Calculated properties

| crystal | symmetry | system | theory | κ_L along a in a single 100 nm grain [W/(m K)] | intragranular κ_lat along the b axis (grain size 100 nm) [W/(m K)] | c-axis lattice thermal conductivity of a single 100 nm grain [W/(m K)] |
|---|---|---|---|---|---|---|
| hexagonal Hg₃AsS₄Cl | P6₃mc, #186 | at a temperature of 300 K | r2SCAN+rVV10 | 0.57 | 0.57 | 0.33 |